r2SCAN+rVV10 run on C₃₀H₃₄ in P1̄ finished: effective electron mass at 10° to the [11̄0] direction = 1.4 m0, me* at 31° from a = 2.5 m0
r²SCAN run on Sc3MgN in C2/m finished: partial DOS of Sc 3d states at EF per eV and Sc atom = 0.72, partial DOS of N 2p states at EF per eV and N atom = 0.041
r²SCAN run on YBeTaO₅(102̄) slab in C2/c finished: surface energy σ = 0.85 J/m^2
r2SCAN+rVV10 run on CoCrSe₂ in Pmm2, at T = 300 K (remark: metallic, and in good metals electrons carry most of the heat; the lattice part leaves out scattering by electrons, so may be too high) finished: single-grain lattice thermal conductivity κl (a axis, 100 nm grain) = 7.1 W/mK, lattice contribution to the thermal conductivity along b within one grain of size 100 nm = 7.3 W/mK, lattice thermal conductivity along the c axis within a single 100 nm grain = 0.88 W/mK
r²SCAN run on Ca₃Pd₂Sn₇ in Cmmm, Mössbauer signal from 119Sn nuclei finished: site-averaged isomer shift δIS (CaSnO₃ or SnO₂ reference) = 2.20 mm/s
GGA-PBEsol run on Nb2VMo in P4/mmm finished: elastic-constant Debye temperature TD = 302.5 K
r2SCAN + SOC run on Fe₁₄CoZn in Cmmm finished: magnetocrystalline anisotropy energy per unit volume = 0.22 MJ/m³, MAE = 0.017 meV per magnetic atom, μ₀H_K = 0.23 T, magnetic hardness parameter κ = 0.22, theoretical (BH)_max = 394 kJ/m³, spin magnetization μ₀M = 2.38 T
r²SCAN run on YNi₂RhGa₄ in R3̄m finished: real part ε1 of the complex permittivity for 633 nm light = -1.6, ε″(633 nm) = 15
MACE-MPA-0 (machine-learned potential) run on B₂Al₅As₄Sb₃ in R3m finished: modulus of rigidity (Hill average) = 28.56 GPa, polycrystalline Young's modulus (Hill) = 75.87 GPa, elastic modulus C11 = 110.0 GPa, elastic modulus C12 = 52.42 GPa, elastic modulus C13 = 50.04 GPa, elastic modulus C33 = 140.4 GPa
r2SCAN+rVV10 run on IrSe₂F in R3m, at T = 300 K finished: median group velocity vg of the heat carriers in the most thermally resistive direction = 0.88 km/s, median lifetime of heat-carrying phonons along the direction of lowest thermal conductivity = 31 ps
r2SCAN+rVV10 run on Hg₂Ta₃Se₆(100) slab in Pc finished: surface energy σ = 0.20 J/m^2
r2SCAN with HSE06 band edges run on Sr2ZnS3 in Pnma, S vacancy, site 4c at 0.37 0.25 0.57, in the growth that favours it most (remark: further charges may be stable) finished: formation energy at the VBM for charge state +2 = -1.93 eV, formation energy at the VBM for charge state +1 = -0.16 eV, formation energy at the VBM for charge state 0 = 1.70 eV
LDA run on Ba₂SrMn₂O₈ in R3̄m (remark: doubtful: it includes the strain energy of another functional's geometry) finished: ΔEf = -2.62 eV per atom
r²SCAN run on AuGaS₂ in Cc (remark: signs depend on the cell's orientation) finished: piezoelectric stress coefficient e11 = -0.38 C/m2, piezoelectric stress coefficient e12 = -0.24 C/m2, piezoelectric stress coefficient e13 = -0.11 C/m2, piezoelectric stress coefficient e15 = -0.17 C/m2, piezoelectric stress coefficient e24 = 0.00 C/m2, piezoelectric stress coefficient e26 = -0.16 C/m2
r2SCAN with HSE06 band edges run on beta-gallia, Mg(Ga), Wyckoff site 4i, x = 0.34, y = 0, z = 0.19 (remark: further charges may be stable) finished: (0/-) level relative to the valence band maximum = 1.28 eV, (0/-) level's depth below the conduction band minimum = 2.90 eV [measured: Ga2O3 (β, C2/m): defect level above the valence band = 1.1 eV (single crystal, for Mg, acceptor (0/-), level assumed equal to activation energy, resistivity activation energy)]
LDA run on Cr₃B₄ in Immm finished: DOS within ~0.2 eV of EF = 0.655 states/eV per atom